Task: estimate the HSE06 result for Gd2Ni2GeSi (space group P-6m2) (remark: another spin order may be lower).
Answer: total spin moment 15.37 μB per formula unit

Q: What does r2SCAN give for monoclinic Sc2FeSi2 (space group C2/m)?
A: The total spin moment is 0.00 μB per formula unit.

Task: estimate the PBEsol result for orthorhombic Ni5Ge (space group Cmmm).
Answer: total spin moment 0.91 μB per formula unit

Task: estimate the PBEsol+SOC result for Mo3PdSe8 (space group R-3) (remark: another spin order may be lower).
Answer: total spin moment 3.56 μB per formula unit

Q: What does PBE give for B2 WMo (space group Pm-3m)?
A: The total spin moment is 0.00 μB per formula unit.

Task: estimate the vdW-DF3-opt2 result for tetragonal BaOsB (space group P4/nmm).
Answer: total spin moment 0.00 μB per formula unit

Q: What does r2SCAN give for tetragonal CoPd9Cu2 (space group P4/mmm)?
A: The total spin moment is 4.29 μB per formula unit.

Task: estimate the r2SCAN result for rhombohedral NaMg2Ti2Nb6N11 (space group R-3m).
Answer: total spin moment 0.00 μB per formula unit